According to GGA-PBEsol, hexagonal V3Mo2Ge3 in P6_3/mcm, no. 193 has a cell volume of 232.3 Å³ and a number of formula units Z of 2. At the r2SCAN meta-GGA level, Ca3Pd7Zn2 in R-3m shows a volume of the conventional unit cell (hexagonal axes, 36 atoms) of 655.6 Å³.